1. VCrRuGa (space group F-43m): r2SCAN meta-GGA shear modulus 100 GPa, Young's modulus 255 GPa, Poisson ratio 0.27, density 8.46 g/cm³, hydrostatic bulk modulus 189 GPa, universal anisotropy index 0.57